HSE06 hybrid DFT predicts that Au migration by the interstitial mechanism in GaSb (zinc-blende, charge +1) has a ΔEm for three-dimensional migration of 0.33 eV.

r²SCAN+rVV10 gives the VB (010) (Cmcm)/AgCu2PS4 (010) (Pmn21) interface a shortest interatomic distance across the interface of 1.97 Å and an interface dipole of -1.31 eV.

r²SCAN+U predicts that 12R-Cs2NaCrF6 has an incompressibility of 40 GPa.

PBEsol+DMFT gives AgNiP (P-6m2) a maximum PM-phase persistent d-shell moment of 0.060 μ_B, a largest instantaneous d-shell magnetic moment of 0.985 μ_B and a quasiparticle mass renormalisation of 1.152.

r2SCAN meta-GGA gives Pd2SnGe (Pmn21) a plasma frequency ωp of 4.84 eV, a root-mean-square Fermi velocity of 8.03 ×10⁵ m/s, a ρ0 × λ of 17.6 ×10⁻¹⁶ Ω m², a minimum plasma frequency of 4.51 eV, a largest intraband plasma frequency of 5.29 eV and an electrical resistivity times electron mean free path (ρ·λ) for transport along the best axis of 14.9 ×10⁻¹⁶ Ω m².

HSE06 hybrid DFT gives a missing K atom in KH4F5 (I41/a) (remark: further charges may be stable) an acceptor ionization energy (0/-1) of 1.99 eV and an Ec − ε(0/-1) of 7.96 eV.

r²SCAN with HSE06 band edges gives Zr incorporated on the La sublattice in La4Si2O7S3 (I41/amd) (Wyckoff position 16h (0, 0.01, 0.34), at the chemical potential limit most favourable to the defect) (remark: further charges may be stable) a formation energy E_f of the defect with charge +2 for a Fermi level at the top of the valence band of -0.40 eV, a formation energy E_f of the defect with charge +1 for a Fermi level at the top of the valence band of -0.64 eV, a formation energy E_f of the defect with charge 0 for a Fermi level at the top of the valence band of 2.13 eV, a formation energy E_f of the defect with charge -1 for a Fermi level at the top of the valence band of 5.09 eV and a formation energy E_f of the defect with charge -3 for a Fermi level at the top of the valence band of 12.59 eV.

r2SCAN meta-GGA predicts that Li6Sr3Nb2O11 (Pmma) has a √⟨u²⟩ per Cartesian component for Li at 298 K of 0.113 Å, a √⟨u²⟩ per Cartesian component for Sr at 298 K of 0.077 Å, a √⟨u²⟩ per Cartesian component for Nb at 298 K of 0.063 Å and a √⟨u²⟩ per Cartesian component for O at 298 K of 0.086 Å.